Q: What does r2SCAN+rVV10 give for triclinic AgPdF6 in P-1, #2 (remark: the magnetic order is undecided)?
A: The total spin moment is 0.00 μB/formula unit.

Task: estimate the HSE06@PBE result for cubic Rb2LiMoF6 in Fm-3m, #225 (remark: other calculations of this phase find no net moment).
Answer: total spin moment 3.0 μB/formula unit

Task: estimate the r2SCAN result for Y3Co13B2 in P6/mmm.
Answer: total spin moment 17.37 μB/formula unit

Task: estimate the PBE result for rhombohedral La2FeAlO6 in R-3, #148 (remark: other calculations of this phase find no net moment).
Answer: total spin moment 4.85 μB/formula unit